DFT results

According to PET-OMat-S (machine-learned potential), SmCoSb2 in P4/nmm, #129 has a cell volume (8 atoms) of 184.1 Å³.

At the GGA-PBEsol level, NiZnTe in P4/nmm, #129 shows a unit-cell volume (Z = 2) of 101.6 Å³.

At the SevenNet-l3i5 (machine-learned potential) level, PtAgCuAl in Pmmm, #47 shows a volume of the conventional unit cell of 59.03 Å³ and a number of formula units Z of 1.

At the r2SCAN meta-GGA level, Y6Ni6AlGa2 in Immm, #71 shows a cell volume (Z = 2) of 553.5 Å³.

According to TM, W2AlC in P6_3/mmc, #194 has a unit-cell volume of 104.2 Å³ and a number of formula units Z of 2.

At the r2SCAN meta-GGA level, NiTeSe in P3m1 shows a cell volume V of 61.90 Å³, a number of formula units Z of 1 and a volume per atom of 20.63 Å³.

At the PBE+U level, Li6Cr2MnF18 in P-3m1, #164 shows a cell volume V (27 atoms) of 292.4 Å³.

According to rev-vdW-DF2, rock salt BaO has a unit-cell volume of 169.1 Å³ and a number of formula units Z of 4.

According to MACE-MPA-0 (machine-learned potential), BaSrIrO4 in I4mm, #107 has a unit cell volume of 211.6 Å³ and a number of atoms in the cell of 14.

According to r2SCAN meta-GGA, Li in Im-3m has a volume of the unit cell (2 atoms) of 42.04 Å³.

According to GGA-PBEsol, Ba2LaRuO6 in R-3, #148 (remark: not the ground state) has a volume of the conventional unit cell (hexagonal axes, 30 atoms) of 459.5 Å³ and a volume per atom of 15.32 Å³.

At the DFT-LDA level, V6CoGa4 in P4/mmm shows a cell volume of 146.5 Å³ and a number of atoms in the cell of 11.

At the PET-OMat-S (machine-learned potential) level, Nd2FeRhO6 in P4/mmm, #123 shows a unit-cell volume (Z = 1) of 122.2 Å³ and a volume per atom of 12.22 Å³.

At the PET-OMat-S (machine-learned potential) level, MgMnCu4Si2S8 in Pm, #6 shows a cell volume V (Z = 1) of 300.4 Å³ and a volume per atom of 18.78 Å³.

According to GGA-PBE, In4As3N in P-43m, #215 has a unit-cell volume of 205.2 Å³, a number of atoms in the cell of 8 and a volume per atom of 25.64 Å³.

At the GGA-PBEsol level, ordered Al0.25In0.75As in P-43m, #215 shows a unit cell volume (8 atoms) of 214.1 Å³.

According to rVV10, C6H18B3Cl6N3Si3 in R3c, #161 has a unit cell volume (hexagonal axes) of 2950 Å³ and a number of atoms in the cell of 234.

According to r2SCAN+D3(BJ), SiTe2 in Ibam, #72 has a cell volume of 416.5 Å³ and a number of formula units Z of 4.

According to SevenNet-l3i5 (machine-learned potential), cinnabar-type CdTe has a conventional cell volume (Z = 3) of 194.1 Å³ and a volume per atom of 32.36 Å³.

According to PBEsol+U, cubic FeS2 has a conventional cell volume of 156.3 Å³, a number of atoms in the cell of 12 and a volume per atom of 13.03 Å³.

At the GGA-PBE level, ordered Sn0.5Ge0.5O2 in Cmmm, #65 shows a conventional cell volume (12 atoms) of 133.6 Å³.

At the r2SCAN meta-GGA level, MgPd6Au2 in C2/m, #12 shows a volume of the conventional unit cell (18 atoms) of 280.4 Å³.

According to MACE-MPA-0 (machine-learned potential), NiSn4 in P4/nbm has a cell volume (10 atoms) of 233.7 Å³.

According to r2SCAN meta-GGA, ZrNi2Si in P6_3/mmc, #194 has a conventional cell volume of 109.8 Å³, a number of atoms in the cell of 8 and a volume per atom of 13.72 Å³.